Calculated properties

compound; space group; system; functional; remark; result
BaSrAu₄; -; film, in (100) orientation,, about 7 Å thick ({11-20} on the underlying hexagonal axes); vdW-DF-C09; -; work function 2.8 eV
Ru2CoAl3; P4/mmm; -; optB88-vdW; -; lowest Γ-point phonon frequency excluding acoustic modes (imaginary reported as negative) 124.6 cm⁻¹
LaMnAl₄; Cmcm, #63; -; r2SCAN; -; ρλ figure of merit along the worst transport axis 44.3 ×10⁻¹⁶ Ω m²
W₂GaSi₃; P4mm, #99; -; PET-OMat-S (machine-learned potential); -; "C44 160.2 GPa; Poisson's ratio (Hill) 0.227; aggregate compressional wave velocity VP 5.990 km s⁻¹; shear sound speed (polycrystalline) 3.560 km s⁻¹; ΘD (elastic) 485.5 K"
Tl₂ReI₂Br₄; C2/m, #12; -; r²SCAN+rVV10; -; "mh* (∥ a) 1.8 m_0; b-axis hole mass mh,b 2.8 m_0; effective hole mass along the ab-plane normal 13 m_0"
AgBi3Se5; C2/m; -; r²SCAN shifted to the HSE06 gap + spin-orbit coupling; -; "computed absorption onset relative to the band gap 0.09 eV; direct-transition absorption onset at α = 10 × 10⁴ cm⁻¹ 1.20 eV; α at 589 nm (direct transitions only) 54 per μm; η_max of an ideal 0.5 μm thick solar cell (direct transitions only) 8.6 %"
In2GeS; Pmn21; -; r2SCAN; -; volume per atom 28 Å3/atom
LaY₅Se₆; C2/m, #12; -; r2SCAN; -; "reflectance at 450 nm 18 %; reflectance at 550 nm 51 %; reflectance at 633 nm 68 %; reflectance at 650 nm 70 %"
GeV₄S₈; I-4m2, #119; -; r2SCAN; -; volume per atom 18 Å3/atom
NbS₂F₂; P-1, #2; -; r²SCAN and r²SCAN+rVV10; -; static εr 6
Ba₂MgZn₃Ga₄; P-4m2, #115; -; r2SCAN; -; "first-neighbor distance r(Zn–Ga) 2.65 angstrom; first-neighbor distance r(Mg–Ga) 2.73 angstrom; first-neighbor distance r(Ba–Zn) 3.46 angstrom"
BaSr₂Hf₂O₇; I4/mmm, #139; negative charge carriers (e⁻); r²SCAN + spin-orbit coupling; -; "Seebeck coefficient (1e+18 cm⁻³ doping, 900 K) -600 μV K⁻¹; Seebeck coefficient (1e+19 cm⁻³ doping, 900 K) -402 μV K⁻¹; Seebeck coefficient (1e+20 cm⁻³ doping, 900 K) -211 μV K⁻¹; Seebeck coefficient (1e+21 cm⁻³ doping, 900 K) -74 μV K⁻¹"
Sr₄AsS₂Cl; I4/mmm, #139; -; r²SCAN+rVV10; -; ΔE(VB1–VB2) 0.00 eV
BaCa2MgPd; P4/mmm; -; r2SCAN; -; "saturation magnetic polarisation Js 0.055 T; spin polarisation P(EF) 10 %"
PbF₂(110)/Rb₂Se(110), lattice match 2; -; -; r²SCAN+rVV10 with HSE06 band edges; -; "valence-band offset (PbF₂ minus Rb₂Se) -2.12 eV; conduction-band offset (PbF₂ minus Rb₂Se) 0.675 eV"
Ca2Ni4InGe3; P-4m2; -; r2SCAN; -; "free-carrier plasma frequency 4.47 eV; vF,rms 4.66 ×10⁵ m/s; product of electrical resistivity ρ and carrier mean free path λ 11.9 ×10⁻¹⁶ Ω m²; ωp,min 3.62 eV; maximum plasma frequency 4.85 eV; resistivity × MFP along the best axis 9.80 ×10⁻¹⁶ Ω m²"
Pd₇In₅; P2/m, #10; -; the RPA on formation and cohesion (on r²SCAN's orbitals); -; cohesive energy in the random-phase approximation 3.71 eV/atom
GdCu; Pm-3m, #221; -; r2SCAN; -; "absorptive part of the interband relative permittivity at 3 eV 8.9; absorptive part of the interband relative permittivity at 5 eV 10"
BaGeSe3; P21/c; -; r²SCAN+rVV10 shifted to the HSE06 gap; -; "computed absorption onset relative to the band gap 0.22 eV; direct-transition absorption onset at α = 10 × 10⁴ cm⁻¹ 2.93 eV; α at 589 nm (direct transitions only) 0.00 per μm; η_max of an ideal 0.5 μm thick solar cell (direct transitions only) 8.1 %"
ZnBeO2; I-42d; (110) surface, slab: large; the study of adsorption in HSE06+D4 (starting from r²SCAN's structures); -; HSE06-D4 Ead of H 1.11 eV
Rb₂BaCdBi₂; Pmc2₁, #26; -; r²SCAN+rVV10; -; "mean Rb Bader volume 31.4 Å3; mean Ba Bader volume 30.7 Å3; mean Cd Bader volume 29.7 Å3; mean Bi Bader volume 54.8 Å3"
4Hb-TaS₂; P6₃/mmc, #194; +0.5% biaxial strain in the (0001) plane; optB88-vdW; -; "density of states within about 0.4 eV of the Fermi energy 0.559 states/eV per atom; E_strain 0.712 meV per atom; avg. in-plane stress (+ = tension) 1.121 GPa"
SrY₂Ni₄Ga₂; C2/m, #12; -; r2SCAN; -; "free-carrier plasma frequency 3.29 eV; vF,rms 3.46 ×10⁵ m/s; product of electrical resistivity ρ and carrier mean free path λ 18.0 ×10⁻¹⁶ Ω m²; ωp,min 2.35 eV; maximum plasma frequency 4.40 eV; resistivity × MFP along the best axis 11.0 ×10⁻¹⁶ Ω m²"
B-Ta₂O₅; -; Si at an interstitial site; r²SCAN with HSE06 band edges; further charges may be stable; 300 K emission peak width (FWHM) for capture of a VBM hole by the +3 charge state 0.68 eV